Calculated properties

Within r2SCAN, Co17 H3 Y2 [R-3m] is found to have a convex hull distance ΔE_hull of 90 meV/atom, an E_coh per atom of 4.44 eV/atom, a D(EF) of 0.77 per eV per atom, an unenhanced Sommerfeld coefficient γ of 39.8 mJ/(mol K²) and a ρ_calc of 8.11 g/cc.
Within PBEsol+DMFT, Ni1 Y1 [Cmcm] is found to have a Sommerfeld constant of 4.114 mJ/(mol K²).
Co3 Cu1 Pt12 [P4/mmm] was studied in r2SCAN, where its convex hull distance ΔE_hull equals 0.0 meV/atom, its E_coh per atom equals 5.53 eV/atom, its D(EF) equals 0.85 per eV per atom, its unenhanced Sommerfeld coefficient γ equals 32.0 mJ/(mol K²), its ρ_calc equals 18.51 g/cc and its SOC-corrected formation energy equals -0.121 eV/atom.
C15 CaRh2 was studied in r2SCAN, where its heat capacity at 50 K and constant volume equals 24.6 J/(mol K), its heat capacity at 100 K and constant volume equals 51.6 J/(mol K), its heat capacity at 200 K and constant volume equals 67.5 J/(mol K), its heat capacity at 298 K and constant volume equals 71.4 J/(mol K), its heat capacity at 600 K and constant volume equals 73.8 J/(mol K) and its heat capacity at 1000 K and constant volume equals 74.4 J/(mol K).
Within r²SCAN+U, Fe3 O8 Rh1 Zn2 [R-3m] is found to have a heat capacity at 50 K and constant volume of 31 J/(mol K), a heat capacity at 100 K and constant volume of 98 J/(mol K), a heat capacity at 200 K and constant volume of 209 J/(mol K), a heat capacity at 298 K and constant volume of 267 J/(mol K), a heat capacity at 600 K and constant volume of 325 J/(mol K) and a heat capacity at 1000 K and constant volume of 340 J/(mol K).
As1 La2 Pd3 [Fmmm] was studied in r2SCAN, where its convex hull distance ΔE_hull equals 126 meV/atom, its E_coh per atom equals 4.87 eV/atom, its D(EF) equals 0.32 per eV per atom, its unenhanced Sommerfeld coefficient γ equals 4.50 mJ/(mol K²) and its ρ_calc equals 8.22 g/cc.
Mg1 Ni3 [R-3m] was studied in r2SCAN, where its convex hull distance ΔE_hull equals 43 meV/atom, its E_coh per atom equals 4.00 eV/atom, its D(EF) equals 0.76 per eV per atom, its unenhanced Sommerfeld coefficient γ equals 7.16 mJ/(mol K²) and its ρ_calc equals 6.62 g/cc.
In the lab, As1 Sb1 (hexagonal, R-3m) shows a density of 6 g/cm³ (298 K). Within r²SCAN+rVV10, As1 Sb1 [C2/m] is found to have a convex hull distance ΔE_hull of 28 meV/atom, an E_coh per atom of 2.91 eV/atom, a D(EF) of 0.05 per eV per atom, an unenhanced Sommerfeld coefficient γ of 0.22 mJ/(mol K²), a ρ_calc of 5.97 g/cc and a SOC-corrected formation energy of 0.019 eV/atom.
Within r2SCAN, B2 RuGa is found to have an orientation-averaged linear thermal expansion coefficient αL(300 K) of 10.82 10⁻⁶/K, a Grüneisen parameter at 300 K of 2.499, a heat capacity at 300 K under constant pressure of 49.32 J/(mol K) and a S(298.15 K) of 65.60 J/(mol K).
Within r2SCAN, YPdAl4 [Cmcm] is found to have a convex hull distance ΔE_hull of 42 meV/atom, an E_coh per atom of 4.40 eV/atom, a D(EF) of 0.31 per eV per atom, an unenhanced Sommerfeld coefficient γ of 4.38 mJ/(mol K²) and a ρ_calc of 4.60 g/cc.
Pt2 Zn1 [C2/m] was studied in r2SCAN, where its convex hull distance ΔE_hull equals 17 meV/atom, its E_coh per atom equals 4.71 eV/atom, its D(EF) equals 0.52 per eV per atom, its unenhanced Sommerfeld coefficient γ equals 3.69 mJ/(mol K²), its ρ_calc equals 17.21 g/cc and its SOC-corrected formation energy equals -0.411 eV/atom.
Within r2SCAN, Fe4 Sb12 Sc1 [Im-3] is found to have a convex hull distance ΔE_hull of 118 meV/atom, an E_coh per atom of 3.14 eV/atom, a D(EF) of 0.26 per eV per atom, an unenhanced Sommerfeld coefficient γ of 10.5 mJ/(mol K²), a ρ_calc of 7.48 g/cc and a SOC-corrected formation energy of -0.010 eV/atom.
Within r2SCAN, Co1 Cr3 Ti2 [R-3m] is found to have a convex hull distance ΔE_hull of 163 meV/atom, an E_coh per atom of 4.07 eV/atom, a D(EF) of 0.79 per eV per atom, an unenhanced Sommerfeld coefficient γ of 11.16 mJ/(mol K²) and a ρ_calc of 6.45 g/cc.
Mn2 Nd1 [Ama2] was studied in r2SCAN, where its convex hull distance ΔE_hull equals 27 meV/atom, its D(EF) equals 0.65 per eV per atom, its unenhanced Sommerfeld coefficient γ equals 4.56 mJ/(mol K²), its ρ_calc equals 6.59 g/cc and its total magnetization excluding 4f moments equals 0.07 μB per formula unit.
C4 N1 Ti8 [R-3m] was studied in r2SCAN, where its convex hull distance ΔE_hull equals 15 meV/atom, its E_coh per atom equals 6.61 eV/atom, its D(EF) equals 0.39 per eV per atom, its unenhanced Sommerfeld coefficient γ equals 12.1 mJ/(mol K²) and its ρ_calc equals 4.68 g/cc.
TiRh3 [Pm-3m] was studied in r2SCAN, where its constant-pressure heat capacity at 300 K equals 98.0 J/(mol K), its specific heat c at T = 300 K equals 0.275 kJ/(kg K) and its electronic part of the specific heat equals 2.4 J/(mol K).